Crystal & Space group & Case & Functional & Remark & Result \\
\hline
monoclinic InK$_2$RbCl$_4$ & P2/m, #10 & biaxially strained by +0.75% in the (001) plane & r2SCAN meta-GGA & - & energy relative to the unstrained cell 0.255 meV/atom; mean in-plane stress, positive in tension 0.161 GPa \\
Zn4Cd6SeSTe8 & P1 & +1% equibiaxial strain in (001) & Stillinger-Weber (force field) & - & energy relative to the unstrained cell 1.520 meV/atom; mean in-plane stress, positive in tension 0.810 GPa \\
HgS$_3$TeZn$_3$ & R3m, #160 & +1.6% uniaxial strain along [1-100], other dimensions held & r2SCAN meta-GGA & - & energy relative to the unstrained cell 1.599 meV/atom; uniaxial stress, positive in tension 1.441 GPa \\
zinc-blende GeSi & - & +4.5% shear strain between [001] and [110] & r2SCAN meta-GGA & - & energy relative to the unstrained cell 10.42 meV/atom; shear stress 3.473 GPa \\
Ru3Co3Ni & I4mm & -4.5% biaxial strain in the (001) plane & r2SCAN meta-GGA & doubtful & energy relative to the unstrained cell 42.94 meV/atom; mean in-plane stress, positive in tension -14.50 GPa \\
KTaO3 & Pm-3m & +1% biaxial strain in the (110) plane & MACE-MPA-0 (machine-learned potential) & - & energy relative to the unstrained cell 2.815 meV/atom; mean in-plane stress, positive in tension 3.397 GPa \\
YRuCu & Imma & +1% biaxial strain in the (001) plane & PET-OMat-S (machine-learned potential) & - & energy relative to the unstrained cell 1.667 meV/atom; mean in-plane stress, positive in tension 1.521 GPa \\
beta1-AlCu$_3$ & - & +1% uniaxial strain along [001] & DFT-LDA & doubtful: the k-mesh, or the interpolation on it, may be too coarse & energy relative to the unstrained cell 0.320 meV/atom; uniaxial stress, positive in tension 0.438 GPa \\
LaNiBi & F-43m & +2.4% shear strain between [001] and [110] & PET-OMat-S (machine-learned potential) & - & energy relative to the unstrained cell 1.162 meV/atom; shear stress 0.607 GPa \\
wurtzite-stannite Cu$_2$S$_4$SiZn & - & +1.5% uniaxial strain along [001] & PET-MAD-S 1.6 (machine-learned potential) & - & energy relative to the unstrained cell 1.782 meV/atom; uniaxial stress, positive in tension 2.106 GPa \\
Nb & Im-3m & +1.8% shear strain between [110] and [001] & r2SCAN meta-GGA & doubtful: the k-mesh, or the interpolation on it, may be too coarse & energy relative to the unstrained cell 0.203 meV/atom; shear stress 0.292 GPa \\
yttrium scandium indium nitride YScIn$_2$N$_4$ & P4mm, #99 & -2% uniaxial strain along [001] & r2SCAN meta-GGA & - & energy relative to the unstrained cell 4.116 meV/atom; uniaxial stress, positive in tension -5.133 GPa \\